DFT results

NPZn (space group Cc, monoclinic) was studied in HSEsol, where its theoretical energy band gap equals 3.00 eV.
Within DFT-HSE06, Pd2SeS4 (space group Cmcm) is found to have a theoretical energy band gap of 0.54 eV.
Within DFT-r2SCAN, Ga2(BO3)F3 (space group P31c) is found to have a theoretical energy band gap of 5.11 eV.
As measured, BeSe (F-43m) at ambient pressure has a band gap of 4.0 eV. Within TASK, zinc-blende BeSe (space group F-43m) (at 6 GPa) is found to have a theoretical energy band gap of 3.71 eV.